Q: What does r2SCAN give for orthorhombic Ga2CoGd [Cmmm]?
A: The heat capacity at constant volume (50 K) is 35.2 J/(mol K), the heat capacity at constant volume (100 K) is 68.8 J/(mol K), the heat capacity at constant volume (200 K) is 89.6 J/(mol K), the heat capacity at constant volume (298 K) is 94.8 J/(mol K), the heat capacity at constant volume (600 K) is 98.4 J/(mol K) and the heat capacity at constant volume (1000 K) is 99.2 J/(mol K).